When tetragonal NaLiO (space group I4/mmm) is calculated with MACE-MPA-0+D3(BJ) (machine-learned potential), the volume of the unit cell is 360.6 Å³ and the number of atoms in the cell is 24.

We ran DFT-r2SCAN on Ba3Nb8O11F2 (space group I4/mmm) and found that its cell volume is 678.2 Å³ and its number of formula units Z is 2.

We ran DFT-r2SCAN on tetragonal CsIr<sub>2</sub>Al<sub>9</sub> (space group I4<sub>1</sub>/amd) and found that its volume of the unit cell (Z = 4) is 848.2 Å³.

When orthorhombic Ba<sub>8</sub>Sn<sub>4</sub>S<sub>15</sub> (space group Pca2<sub>1</sub>) is calculated with r2SCAN0, the unit cell volume is 6324 Å³ and the number of formula units Z is 8.